Compound  Symmetry  Functional  Result
CuBiW2O8  P1  GGA-PBEsol  volume of the conventional unit cell (12 atoms) 159.2 Å³; volume per atom 13.27 Å³
Pt6ZnIn  Fm-3m  r²SCAN  unit cell volume (Z = 4) 496.3 Å³
TiTa  P4/mmm  r²SCAN  volume of the conventional unit cell 141.6 Å³; number of formula units Z 4
WAl3  Fmmm  HSE  cell volume V 238.8 Å³; number of formula units Z 4; volume per atom 14.92 Å³
RbPdF4  C2/c  r²SCAN  volume of the unit cell (Z = 4) 383.0 Å³; volume per atom 15.96 Å³
LaScTa2S8  Cm  r²SCAN+rVV10  unit-cell volume (24 atoms) 566.5 Å³
β-magnesium silicide  -  r²SCAN  cell volume (12 atoms) 254.5 Å³
InIrSe  Pmn2_1  GGA-PBE  unit cell volume 122.3 Å³; number of formula units Z 2; volume per atom 20.39 Å³